formula & space group & theory & remark & result \\
\hline
K$_{2}$PtC$_{2}$ & P$\bar{3}$m1 & r2SCAN + spin-orbit coupling & The undoped crystal's own electrons and holes change the coefficient by 10 μV/K or more up to 10¹⁸ per cm³ at 600 K and up to 10¹⁹ at 900 K, and the second set's often at heavier doping and lower temperature too. Those values hang on the gap, and on giving electrons and holes the same relaxation time. r2SCAN usually makes a gap too narrow. HSE06 gives these bands a gap of 1.32 eV & intrinsic S at T = 600 K (DOS scattering model) -555 uV/K; intrinsic S at T = 900 K (DOS scattering model) -332 uV/K \\
Cu$_{2}$MgSn$_{3}$S$_{8}$ & R$\bar{3}$m & r2SCAN + spin-orbit coupling & The undoped crystal's own electrons and holes change the coefficient by 10 μV/K or more up to 10¹⁸ per cm³ at 600 K and up to 10¹⁹ at 900 K, and the second set's often at heavier doping and lower temperature too. Those values, of which some even have their sign reversed, hang on the gap, and on giving electrons and holes the same relaxation time. r2SCAN usually makes a gap too narrow. HSE06 gives these bands a gap of 1.40 eV & intrinsic S at T = 600 K (DOS scattering model) -545 uV/K; intrinsic S at T = 900 K (DOS scattering model) -359 uV/K \\
La$_{3}$SnO$_{6}$ & Cmc2$_{1}$ & r2SCAN + spin-orbit coupling & The undoped crystal's own electrons and holes change the coefficient by 10 μV/K or more up to 10²⁰ per cm³ at 300 K, up to 10²⁰ at 600 K and up to 10²¹ at 900 K, and the second set's often at heavier doping and lower temperature too. Those values, of which some even have their sign reversed, hang on the overlap, and on giving electrons and holes the same relaxation time. r2SCAN can close a real gap. HSE06 gives these bands no gap & intrinsic S at T = 300 K (DOS scattering model) 0 uV/K; intrinsic S at T = 600 K (DOS scattering model) 1 uV/K; intrinsic S at T = 900 K (DOS scattering model) 2 uV/K \\
KTiPSe$_{5}$ & C2/m & HSE06 + spin-orbit coupling & - & intrinsic S at T = 900 K (DOS scattering model) -360 uV/K \\
Ag$_{2}$HgGeTe$_{2}$S$_{2}$ & Fmm2 & HSE06 + spin-orbit coupling & - & intrinsic S at T = 300 K (DOS scattering model) -728 uV/K; intrinsic S at T = 600 K (DOS scattering model) -358 uV/K; intrinsic S at T = 900 K (DOS scattering model) -231 uV/K \\
YPtAs & P63/mmc & r2SCAN + spin-orbit coupling & The undoped crystal's own electrons and holes change the coefficient by 10 μV/K or more up to 10²¹ per cm³ at 300 K, up to 10²¹ at 600 K and up to 10²¹ at 900 K, and the second set's often at heavier doping and lower temperature too. Those values, of which some even have their sign reversed, hang on the overlap, and on giving electrons and holes the same relaxation time. r2SCAN can close a real gap & intrinsic S at T = 600 K (DOS scattering model) -11 uV/K \\
YWN$_{3}$ & R3c & r2SCAN + spin-orbit coupling & - & intrinsic S at T = 900 K (DOS scattering model) -754 uV/K \\
triclinic RuP$_{4}$ & - & r2SCAN + spin-orbit coupling & The undoped crystal's own electrons and holes change the coefficient by 10 μV/K or more up to 10¹⁸ per cm³ at 900 K, and the second set's often at heavier doping and lower temperature too. Those values hang on the gap, and on giving electrons and holes the same relaxation time. r2SCAN usually makes a gap too narrow. HSE06 gives these bands a gap of 1.92 eV & intrinsic S at T = 900 K (DOS scattering model) -407 uV/K \\
Ba$_{2}$Si & Pnma & HSE06 + spin-orbit coupling & - & intrinsic S at T = 300 K (DOS scattering model) -299 uV/K; intrinsic S at T = 600 K (DOS scattering model) -154 uV/K; intrinsic S at T = 900 K (DOS scattering model) -128 uV/K \\
ZrPdSi & Pnma & HSE06 + spin-orbit coupling & - & intrinsic S at T = 300 K (DOS scattering model) -18 uV/K; intrinsic S at T = 600 K (DOS scattering model) -32 uV/K; intrinsic S at T = 900 K (DOS scattering model) -33 uV/K \\
CoAs$_{2}$ & P2$_{1}$/c & r2SCAN + spin-orbit coupling & The undoped crystal's own electrons and holes change the coefficient by 10 μV/K or more up to 10¹⁸ per cm³ at 300 K, up to 10²⁰ at 600 K and up to 10²⁰ at 900 K, and the second set's often at heavier doping and lower temperature too. Those values, of which some even have their sign reversed, hang on the gap, and on giving electrons and holes the same relaxation time. r2SCAN usually makes a gap too narrow. HSE06 gives these bands a gap of 0.28 eV & intrinsic S at T = 300 K (DOS scattering model) 298 uV/K; intrinsic S at T = 600 K (DOS scattering model) 183 uV/K; intrinsic S at T = 900 K (DOS scattering model) 110 uV/K \\
TeSe$_{2}$ & R$\bar{3}$m & HSE06 + spin-orbit coupling & - & intrinsic S at T = 300 K (DOS scattering model) -380 uV/K; intrinsic S at T = 600 K (DOS scattering model) -173 uV/K; intrinsic S at T = 900 K (DOS scattering model) -110 uV/K \\